alpha-magnesium silver antimonide by r²SCAN+rVV10 -> conventional cell volume 1061 Å³, number of formula units Z 16, volume per atom 22.10 Å³
magnesium vanadium molybdenum nitride MgVMo3N6 [No. 188] by DFT-r2SCAN -> conventional cell volume (22 atoms) 221.1 Å³, volume per atom 10.05 Å³
La-Sc-Zn compound LaScZn4 [No. 191] by DFT-HSE06 -> conventional cell volume 124.5 Å³, number of formula units Z 1
strontium hafnium zirconium oxide Sr2HfZrO6 [No. 87] by MACE-MPA-0 (machine-learned potential) -> conventional cell volume (20 atoms) 283.6 Å³
Cu2CdSiSSe3 [No. 8] by DFT-PBEsol -> conventional cell volume 338.0 Å³, number of formula units Z 2
Fe2Co3Pt3 [Pmmm] by DFT-r2SCAN -> conventional cell volume (Z = 1) 104.6 Å³, volume per atom 13.08 Å³
Cu-Pd-Sn compound CuPdSn8 [No. 21] by BLYP -> conventional cell volume 553.4 Å³, number of atoms in the cell 20, volume per atom 27.67 Å³
CuRh2O3 [P3m1] by r²SCAN+U -> conventional cell volume 71.58 Å³, number of atoms in the cell 6
TeAsBr [No. 186] by rVV10 -> conventional cell volume 178.0 Å³, number of atoms in the cell 6, volume per atom 29.67 Å³
K2Ag8Te3Se3 [No. 25] by MACE-MPA-0 (machine-learned potential) -> conventional cell volume 426.6 Å³, number of atoms in the cell 16
platinum silver sulfide Pt2AgS3 [No. 164] by MACE-MPA-0 (machine-learned potential) -> conventional cell volume 231.8 Å³, number of atoms in the cell 12
Mg-Bi compound Mg3Bi [No. 194] by DFT-r2SCAN -> conventional cell volume (8 atoms) 192.7 Å³
cesium silver cobalt chloride Cs2AgCoCl6 [No. 164] by PET-OMat-S (machine-learned potential) -> conventional cell volume (10 atoms) 312.4 Å³, volume per atom 31.24 Å³
carborundum [No. 156] by DFT-PBE -> conventional cell volume 104.9 Å³, number of atoms in the cell 10
body-centered cubic metallic silver by WC -> conventional cell volume 33.74 Å³, number of atoms in the cell 2
tetragonal Nb3Si by DFT-r2SCAN -> conventional cell volume (32 atoms) 544.3 Å³
InTeS [Cmcm] by HISS -> conventional cell volume 312.2 Å³, number of formula units Z 4, volume per atom 26.01 Å³
chromium copper arsenide Cr2CuAs2 [No. 156] by r²SCAN+rVV10 -> conventional cell volume 1250 Å³, number of atoms in the cell 80
Co6ZrSiGe5 [No. 187] by DFT-PBE -> conventional cell volume (Z = 1) 171.6 Å³
barium strontium indium oxide BaSr2InO [No. 123] by optB86b-vdW -> conventional cell volume 145.9 Å³, number of formula units Z 1
lanthanum nickel germanide La2NiGe [No. 38] by DFT-r2SCAN -> conventional cell volume 203.0 Å³, number of formula units Z 2
indium gallium telluride InGa5Te4 [No. 8] by DFT (LDA) -> conventional cell volume 489.9 Å³, number of formula units Z 2
hcp metallic lithium [No. 194] by DFT-PBEsol -> conventional cell volume (2 atoms) 40.36 Å³
trizinc dinitride [No. 12] by DFT-PBEsol -> conventional cell volume 325.5 Å³, number of formula units Z 6